When BaTiN2 in P4/nmm is calculated with r2SCAN, the total spin moment is 0.00 μB/formula unit.
We ran r2SCAN+SOC on KTiF$_2$Cl$_2$ in P4/mmm, #123 (remark: another spin order may be lower) and found that its total spin moment is 1.00 μB/formula unit.
We ran r2SCAN on NaNbN$_2$ in I4$_1$/amd, #141 and found that its total spin moment is 0.00 μB/formula unit.
We ran r2SCAN+rVV10 on Au₂MoCO₆ in P1̄ and found that its total spin moment is 0.00 μB/formula unit.
We ran r2SCAN+U+rVV10 on Be$_2$Co(BO$_3$)$_2$ in R$\bar{3}$, #148 (remark: the magnetic order is undecided) and found that its total spin moment is 3.00 μB/formula unit.
When CaBe5 in P6/mmm is calculated with PBEsol, the total spin moment is 0.00 μB/formula unit.
When ZrAsTe in Immm is calculated with r2SCAN+D4, the total spin moment is 0.00 μB/formula unit.
When Li$_2$CaHfO$_4$ in I$\bar{4}$m2, #119 is calculated with r2SCAN, the total spin moment is 0.00 μB/formula unit.